First-principles data

Q: What does DFT-r2SCAN give for Fe3Ge2Mn3Te2 in C2/m, No. 12?
A: The cell volume is 340.0 Å³ and the number of formula units Z is 2.

Task: estimate the PET-OMAD-S (machine-learned potential) result for TaW3GeSi7 in Cm.
Answer: cell volume (24 atoms) 331.4 Å³ and volume per atom 13.81 Å³

Task: estimate the DFT-PBEsol result for MoCr8 in I4/mmm.
Answer: cell volume 209.7 Å³ and number of atoms in the cell 18

Q: What does SevenNet-l3i5 (machine-learned potential) give for FeNiV6 in Pm-3, No. 200?
A: The cell volume (Z = 1) is 101.2 Å³ and the volume per atom is 12.66 Å³.